{"formula": "NbTiO4", "sg": "C2/m, no. 12", "xc": "r2SCAN+U", "hole effective mass at 2 degrees from the crystallographic c direction [mₑ]": 3.5, "b-axis hole effective mass [mₑ]": 5.7, "m* of holes at 2° from the normal to (100) [mₑ]": 19}
{"formula": "C7H6BFO2", "sg": "P-1, no. 2", "xc": "r2SCAN+rVV10", "hole band mass in a direction inclined at 3° to [100] [mₑ]": 1.3, "mh* (14° from b) [mₑ]": 11, "mh* (7° from c*) [mₑ]": 15}